r2SCAN run on orthorhombic BaMg2BiSb (No. 62) finished: mass per unit volume = 5.27 g/cm3, energy above the lowest-energy combination of other phases = 37 meV per atom, atomisation energy per atom = 2.90 eV/atom
r²SCAN+rVV10 run on cubic CsPbAsSe3 (No. 198) finished: mass per unit volume = 4.87 g/cm3, energy above the lowest-energy combination of other phases = 50 meV per atom, atomisation energy per atom = 3.18 eV/atom
r2SCAN run on monoclinic NaSrBO3 (sodium strontium orthoborate) (No. 14) finished: mass per unit volume = 3.86 g/cm3, energy above the lowest-energy combination of other phases = -32 meV per atom, atomisation energy per atom = 5.69 eV/atom [experimental value: density = 3.824 g/cm³ (X-ray density, powder X-ray diffraction)]
PBEsol run on trigonal Co2Cu3In5 (No. 156) finished: mass per unit volume = 8.552 g/cm3, average nearest-neighbor distance ⟨dNN⟩ = 2.627 angstrom, cell length a = 3.052 angstrom, cell parameter along the c axis = 21.25 angstrom, average Co-site bond length (6 nearest neighbors) = 2.631 angstrom
r2SCAN run on rhombohedral MoCrB4 (No. 166) finished: mass per unit volume = 6.22 g/cm3, energy above the lowest-energy combination of other phases = -2 meV per atom, atomisation energy per atom = 6.05 eV/atom, electronic density of states at the Fermi level N(EF) = 0.24 per eV per atom
r²SCAN+rVV10 run on ZrO2-TeO2 glass (molar ratio 42:58) (remark: a learned potential made the glass) finished: dens. = 5.26 g/cm3
r2SCAN run on Tm3Co11B4 (P6/mmm) finished: mass per unit volume = 9.59 g/cm3
a learned potential run on amorphous Si13Ge10Sb10Te34.8S32.2 finished: ρ_mass = 3.937 g/cm3, atomic density = 30.448 atoms/nm³, ⟨CN⟩ = 2.681
r2SCAN run on non-crystalline Fe68B23Si9 (remark: a learned potential made the glass) finished: mass density ρm = 6.944 g/cm3, CN_avg = 11.92, average bond distance = 2.441 angstrom, E_form = -0.049 eV/atom
r2SCAN run on Ti4VMoC3N3 (P63/mmc) finished: mass per unit volume = 5.96 g/cm3, energy above the lowest-energy combination of other phases = 36 meV per atom, atomisation energy per atom = 6.77 eV/atom, electronic density of states at the Fermi level N(EF) = 0.38 per eV per atom
r2SCAN run on triclinic La13Ga2 (No. 2) finished: mass per unit volume = 6.19 g/cm3, energy above the lowest-energy combination of other phases = 44 meV per atom, atomisation energy per atom = 3.94 eV/atom
r2SCAN run on Ta2WTc (Fm-3m) finished: mass per unit volume = 16.35 g/cm3, energy above the lowest-energy combination of other phases = 41 meV per atom, atomisation energy per atom = 7.83 eV/atom, electronic density of states at the Fermi level N(EF) = 0.49 per eV per atom
r2SCAN run on Ag2O(SO4) (C2/m) finished: mass per unit volume = 4.64 g/cm3
r2SCAN run on Mn2Co4Ga (Immm) finished: mass per unit volume = 8.56 g/cm3, energy above the lowest-energy combination of other phases = 16 meV per atom, electronic density of states at the Fermi level N(EF) = 0.65 per eV per atom
r2SCAN run on MoO2 (Pnma) finished: mass per unit volume = 6.57 g/cm3, energy above the lowest-energy combination of other phases = 6 meV per atom, atomisation energy per atom = 5.87 eV/atom [experimental value: MoO2 (P21/c): cohesive energy = 6.03 eV per atom (atomization enthalpy at 298 K, from measured heats, thermochemical cycle); MoO2 (monoclinic, P21/c): density = 6.34 g/cm³]
r2SCAN run on Rh2O3(II)-type indium sesquioxide finished: mass per unit volume = 7.47 g/cm3, energy above the lowest-energy combination of other phases = 39 meV per atom, atomisation energy per atom = 4.48 eV/atom [experimental value: In2O3 (cubic, Ia-3): density = 7.18 g/cm³ (298 K), cohesive energy = 4.4626 eV per atom (0 K)]
r²SCAN+rVV10 run on Cs2BiHgI6 (Fm-3m) finished: mass per unit volume = 5.23 g/cm3, energy above the lowest-energy combination of other phases = 60 meV per atom, atomisation energy per atom = 2.31 eV/atom, electronic density of states at the Fermi level N(EF) = 0.20 per eV per atom
r2SCAN run on IrO3 (R-3c) finished: mass per unit volume = 9.38 g/cm3, energy above the lowest-energy combination of other phases = 111 meV per atom, electronic density of states at the Fermi level N(EF) = 0.44 per eV per atom
r²SCAN+U run on tetragonal Rb2NaVOF5 (No. 107) finished: mass per unit volume = 3.96 g/cm3, energy above the lowest-energy combination of other phases = -34 meV per atom
r²SCAN+rVV10 run on AuSb (Fm-3m) finished: mass per unit volume = 11.62 g/cm3, energy above the lowest-energy combination of other phases = 32 meV per atom, atomisation energy per atom = 3.31 eV/atom, electronic density of states at the Fermi level N(EF) = 0.46 per eV per atom
r2SCAN run on rhombohedral Mg7S3Te4 (No. 160) finished: mass per unit volume = 3.222 g/cm3, average nearest-neighbor distance ⟨dNN⟩ = 2.582 angstrom, cell length a = 4.312 angstrom, cell parameter along the c axis = 74.59 angstrom, average Mg-site bond length (4 nearest neighbors) = 2.655 angstrom
r2SCAN run on In3AlSe4 (P3m1) finished: mass per unit volume = 4.84 g/cm3, energy above the lowest-energy combination of other phases = 60 meV per atom, atomisation energy per atom = 3.32 eV/atom
r2SCAN run on tetragonal Rb2SrTa2O7 (No. 139) finished: mass per unit volume = 6.74 g/cm3, energy above the lowest-energy combination of other phases = -51 meV per atom, atomisation energy per atom = 6.24 eV/atom
r2SCAN run on tetragonal ordered Sr0.5Ca0.5S (No. 141) finished: mass per unit volume = 3.13 g/cm3, energy above the lowest-energy combination of other phases = 21 meV per atom, atomisation energy per atom = 4.89 eV/atom
r2SCAN run on orthorhombic ZrPdSb (No. 62) finished: mass per unit volume = 8.97 g/cm3, energy above the lowest-energy combination of other phases = 29 meV per atom, atomisation energy per atom = 4.92 eV/atom, electronic density of states at the Fermi level N(EF) = 0.41 per eV per atom
r²SCAN+U run on Cr5Nb2W2O18 (P-421m) finished: mass per unit volume = 6.34 g/cm3, energy above the lowest-energy combination of other phases = 6 meV per atom
r2SCAN run on hexagonal ThMgFe8B2 (No. 191) finished: mass per unit volume = 7.64 g/cm3, energy above the lowest-energy combination of other phases = 67 meV per atom, atomisation energy per atom = 4.86 eV/atom, electronic density of states at the Fermi level N(EF) = 0.50 per eV per atom
r²SCAN+rVV10 run on tetragonal MgHg4SeS4 (No. 82) finished: mass per unit volume = 6.72 g/cm3, energy above the lowest-energy combination of other phases = 51 meV per atom, atomisation energy per atom = 2.46 eV/atom
r²SCAN+rVV10 run on ZnO-SnO2-WO3 glass (molar ratio 52:37:11) (remark: a learned potential made the glass) finished: mass density ρm = 6.354 g/cm3, modulus of elasticity in tension = 100.856 GPa, mean cation coordination number = 5.091, average bond distance = 2.011 angstrom, E_form = -1.770 eV/atom
r2SCAN run on NaCdSbS3 (C2/c) finished: mass per unit volume = 4.15 g/cm3, energy above the lowest-energy combination of other phases = 10 meV per atom, atomisation energy per atom = 3.06 eV/atom [experimental value: NaCdSbS3 (monoclinic): density = 4.23 g/cm³ (X-ray density)]
r²SCAN+rVV10 run on monoclinic Si2Bi2Se (No. 10) finished: mass per unit volume = 6.69 g/cm3, energy above the lowest-energy combination of other phases = 55 meV per atom, atomisation energy per atom = 3.59 eV/atom, electronic density of states at the Fermi level N(EF) = 0.10 per eV per atom
PBEsol run on TaMoSi2 (Pmm2) finished: mass per unit volume = 9.214 g/cm3, average nearest-neighbor distance ⟨dNN⟩ = 2.568 angstrom, cell length a = 2.987 angstrom, b lattice parameter = 3.844 angstrom, cell parameter along the c axis = 5.228 angstrom, average Ta-site bond length (12 nearest neighbors) = 2.813 angstrom